First-principles data

ScTiGe in P4/nmm by DFT (r2SCAN) → G-modulus 64.3 GPa, Young modulus 160 GPa, Poisson ratio (ν) 0.24, crystal density 4.93 g/cm³, bulk modulus of elasticity 104 GPa, universal anisotropic index 0.89
SrCu2GeSe4 in Ama2 by DFT (r2SCAN) → G-modulus 25 GPa, Young modulus 64 GPa
Nb2CSb MAX phase in P63/mmc by DFT (r2SCAN) → G-modulus 84.3 GPa, Young modulus 219 GPa, Poisson ratio (ν) 0.30, crystal density 8.31 g/cm³, bulk modulus of elasticity 177 GPa, universal anisotropic index 0.46
ZrBi in Cmcm by DFT (LDA) → G-modulus 58 GPa, Young modulus 146 GPa
Re3OsN in P63mc by DFT (r2SCAN) → G-modulus 236 GPa, Young modulus 594 GPa
HfTaSi in Ima2 by DFT (r2SCAN) → G-modulus 128 GPa, Young modulus 312 GPa
Au6Zn8Ge in R-3 by DFT (r2SCAN) → G-modulus 27.0 GPa, Young modulus 74.8 GPa, Poisson ratio (ν) 0.38, crystal density 11.3 g/cm³, bulk modulus of elasticity 108 GPa, universal anisotropic index 0.57
Y2Pd4GaSi3 in P-4m2 by DFT (r2SCAN) → G-modulus 46.7 GPa, Young modulus 126 GPa, Poisson ratio (ν) 0.35, crystal density 7.25 g/cm³, bulk modulus of elasticity 137 GPa, universal anisotropic index 0.31
C6H8O6U in P-1 by r²SCAN+rVV10 → G-modulus 10.4 GPa, Young modulus 26.6 GPa, Poisson ratio (ν) 0.27, crystal density 3.21 g/cm³, bulk modulus of elasticity 13.5 GPa, universal anisotropic index 6.9
Mo3Zn2N in P4132 by DFT (r2SCAN) → G-modulus 112 GPa, Young modulus 291 GPa, Poisson ratio (ν) 0.30, crystal density 9.26 g/cm³, bulk modulus of elasticity 242 GPa, universal anisotropic index 0.03
Cs2Hg3C22 in P2/m by DFT (r2SCAN) → G-modulus 60 GPa, Young modulus 147 GPa
Cu4Al in I4/m by DFT (r2SCAN) → G-modulus 49.2 GPa, Young modulus 133 GPa, Poisson ratio (ν) 0.36, crystal density 7.83 g/cm³, bulk modulus of elasticity 154 GPa, universal anisotropic index 4.9
Cu2CdGeSe3S in Cm by DFT (r2SCAN) → G-modulus 26 GPa, Young modulus 69 GPa
Sc3MnC4 in Immm by DFT (r2SCAN) → G-modulus 133 GPa, Young modulus 315 GPa, Poisson ratio (ν) 0.19, crystal density 4.33 g/cm³, bulk modulus of elasticity 167 GPa, universal anisotropic index 0.09
Fe(SeO4)F in C2/c by r²SCAN+U → G-modulus 41.0 GPa, Young modulus 99.8 GPa, Poisson ratio (ν) 0.22, crystal density 4.01 g/cm³, bulk modulus of elasticity 47.3 GPa, universal anisotropic index 1.8
InF3 in Pm-3m by DFT (r2SCAN) → G-modulus 37.2 GPa, Young modulus 98.9 GPa, Poisson ratio (ν) 0.33, crystal density 4.03 g/cm³, bulk modulus of elasticity 97.0 GPa, universal anisotropic index 6.6; vs experiment: InF3 (hexagonal, R-3c): density 4.39 g/cm³ (298 K)
SrBiPtO6 in P312 by DFT (r2SCAN) → G-modulus 36.4 GPa, Young modulus 96.6 GPa, Poisson ratio (ν) 0.33, crystal density 7.20 g/cm³, bulk modulus of elasticity 83.2 GPa, universal anisotropic index 1.0
Y3Au4Al2 in C2/m by DFT (r2SCAN) → G-modulus 40.3 GPa, Young modulus 107 GPa, Poisson ratio (ν) 0.32, crystal density 9.67 g/cm³, bulk modulus of elasticity 95.9 GPa, universal anisotropic index 0.44
La5PdSe4 in I4/mmm by DFT (r2SCAN) → G-modulus 32 GPa, Young modulus 82 GPa
Sr2Ni(SeO3)3 in P-1 by r²SCAN+U → G-modulus 24.9 GPa, Young modulus 63.8 GPa, Poisson ratio (ν) 0.28, crystal density 4.54 g/cm³, bulk modulus of elasticity 48.3 GPa, universal anisotropic index 0.49
BaGeO3 in C2/c by DFT (r2SCAN) → G-modulus 22.9 GPa, Young modulus 62.2 GPa, Poisson ratio (ν) 0.36, crystal density 5.18 g/cm³, bulk modulus of elasticity 67.3 GPa, universal anisotropic index 3.4; vs experiment: BaGeO3 (hexagonal): density 4.73 g/cm³
CaPd4ZnSb2 in R-3m by DFT (r2SCAN) → G-modulus 20.4 GPa, Young modulus 56.2 GPa, Poisson ratio (ν) 0.38, crystal density 8.39 g/cm³, bulk modulus of elasticity 64.9 GPa, universal anisotropic index 1.0
Zr2Pd2P3 in C2/m by DFT (r2SCAN) → G-modulus 68.0 GPa, Young modulus 177 GPa, Poisson ratio (ν) 0.30, crystal density 6.90 g/cm³, bulk modulus of elasticity 144 GPa, universal anisotropic index 0.34
Nd2Ir3Ge5 in Ibam by DFT (r2SCAN) → G-modulus 65.6 GPa, Young modulus 172 GPa, Poisson ratio (ν) 0.31, crystal density 11 g/cm³, bulk modulus of elasticity 147 GPa, universal anisotropic index 0.19